First-principles data

When Ru3IrGa4 in Im-3m is calculated with PET-OMAD-S (machine-learned potential), the volume of the conventional unit cell is 214.6 Å³, the number of atoms in the cell is 16 and the volume per atom is 13.41 Å³.